Calculated properties

Calculations on SrY$_{2}$Se$_{4}$ (Pnma) with DFT (r2SCAN) yield a mass density of 4.94 g/cm^3, an energy relative to competing phases of -24 meV per atom and a crystal binding energy relative to isolated atoms of 5.15 eV atom⁻¹. In experiments on it, the density is 5 g/cm³ (CaFe2O4 type, X-ray density).

With DFT (r2SCAN), we obtain for TiPd$_{3}$Cu$_{2}$ (P$\bar{3}$m1) a mass density of 9.87 g/cm^3, an energy relative to competing phases of 52 meV per atom, a crystal binding energy relative to isolated atoms of 4.52 eV atom⁻¹ and a N(E$_{F}$) of 0.19 per eV per atom.

With DFT (r2SCAN), we obtain for Ti$_{3}$Zn (I4/mmm) a mass density of 5.36 g/cm^3.

Calculations on Mo$_{2}$Cr$_{2}$C$_{3}$ (C2/m) with DFT (r2SCAN) yield a mass density of 7.440 g/cm^3, a mean nearest-neighbour distance of 1.996 Å, a cell parameter a of 10.08 Å, a b-axis lattice constant of 3.023 Å, a lattice parameter c of 5.081 Å and a β angle of the conventional unit cell of 106.8 °.

With DFT (r2SCAN), we obtain for Fe$_{5}$Pd (Cmme) a mass density of 8.55 g/cm^3, an energy relative to competing phases of 51 meV per atom, a crystal binding energy relative to isolated atoms of 4.57 eV atom⁻¹ and a N(E$_{F}$) of 0.64 per eV per atom.

Calculations on Ba$_{2}$PbTiO$_{6}$ (Pc) with DFT (r2SCAN) yield a mass density of 7.23 g/cm^3, an energy relative to competing phases of 19 meV per atom and a crystal binding energy relative to isolated atoms of 5.50 eV atom⁻¹.

With DFT (r2SCAN), we obtain for FeNiGe (Pnma) (no spin) a mass density of 9.11 g/cm^3, a crystal binding energy relative to isolated atoms of 4.26 eV atom⁻¹ and a N(E$_{F}$) of 1.011 per eV per atom.

With DFT (r2SCAN), we obtain for amorphous Fe62B16Co12Si10 (remark: a learned potential made the glass) a ρ of 7.18 g/cm^3.